According to r2SCAN+rVV10, orthorhombic PdBaSb2 (space group Cmcm, orthorhombic) has an orbital-resolved DOS at EF for Ba 5d (eV⁻¹ per Ba atom) of 0.20, an orbital-resolved DOS at EF for Pd 4d (eV⁻¹ per Pd atom) of 0.19, an orbital-resolved DOS at EF for Sb 5s (eV⁻¹ per Sb atom) of 0.031 and an orbital-resolved DOS at EF for Sb 5p (eV⁻¹ per Sb atom) of 0.33. According to r²SCAN, hexagonal Ga3In2NiY3 (space group P-62m, hexagonal) has a wavelength at the reflectance minimum of 470 nm and a R_min at the reflectivity dip of 48 %. At the r2SCAN+D3(BJ) level, trigonal Hf3SSeTe4 (space group P3m1, trigonal) (-1.6% biaxial strain in the (0001) plane) shows a density of states within about 0.2 eV of the Fermi energy of 0.179 states/eV per atom, an E_strained − E_unstrained of 5.257 meV/atom and a ⟨σ∥⟩ (tension positive) of -1.679 GPa. According to r2SCAN, with a core hole, cubic silica (space group Im-3m, cubic) (element: O) has a mean O 1s core-level binding energy from core-hole calculations of 530.06 eV and a ΔEB of O 1s (max − min over sites) of 0.18 eV.